Calculations on AgO₂P (space group Pm) with DFT-LDA yield a volume of the unit cell (Z = 1) of 55.68 Å³ and a volume per atom of 13.92 Å³.